First-principles data

| Crystal | Symmetry | Case | Method | Remark | Result |
|---|---|---|---|---|---|
| NbV5In2(100) | P-4m2 | - | r²SCAN | - | specific surface energy 1.9 J m⁻² |
| Y2C electride | R-3m | C 1s core-level photoemission | HSE06 | - | binding energy below the Fermi energy 280.91 eV |
| Mg8InTe6Se3 | P1 | - | HSEsol | - | V/N 31 Å^3/atom |
| Hf2Ta3Ge4 | P21/c | - | r²SCAN | - | N(EF) including spin-orbit coupling 0.34 per eV per atom |
| InGe2Te | P-3m1 | - | r²SCAN+rVV10 | - | computed band gap Eg 0.2 eV |
| Ti3WCo2 | P4/mmm | - | r²SCAN | - | volume-normalized absorption cross section of a small nanosphere in water (400–700 nm) 10 μm²/μm³; volume-normalized absorption cross section of a small nanosphere in water (700–1350 nm) 4.9 μm²/μm³ |
| Ta6CoSn2 | P-62m | - | r²SCAN | metallic, and in good metals electrons carry most of the heat | B/G ratio 2.52; longitudinal wave velocity 4.50 km s⁻¹; shear sound velocity 2.29 km s⁻¹; mean sound velocity vm 2.57 km s⁻¹; Debye characteristic temperature 292 K; minimum lattice thermal conductivity κ_min 0.74 W/(m·K) |
| melt-quenched amorphous 54SiO2-24.8B2O3-21.2Y2O3 (mol%) | - | - | r²SCAN+rVV10 | a learned potential made the glass | phonon heat capacity Cv(500 K) in the harmonic approximation 0.794 J g⁻¹ K⁻¹; phonon heat capacity Cv(600 K) in the harmonic approximation 0.843 J g⁻¹ K⁻¹ |
| Y2Ir3CuP4 | P-4m2 | - | r²SCAN | - | computed Eg^SOC 0.00 eV |
| FrCr3S5 | C2/m | - | r²SCAN shifted to the HSE06 gap | - | computed onset–gap separation (E_onset − E_gap) 0.19 eV; direct absorption onset at α = 10 μm⁻¹ 2.40 eV; direct contribution to the absorption coefficient at 589 nm 0.19 per μm; theoretical maximum power conversion efficiency of a 0.5 μm thick solar cell from direct absorption 17.5 % |
| GaTe | R-3m | - | r²SCAN+rVV10 | - | computed Eg (monolayer) 1.77 eV; computed smallest direct gap of the isolated layer 2.13 eV; computed monolayer bandgap with SOC 1.68 eV |
| C8H18MnN16O6 | P-1 | - | r²SCAN+rVV10 | - | mn* at 4° to the bc-plane normal 4.8 m_e; effective mass of electrons at an angle of 5° to the crystallographic b axis 31 m_e |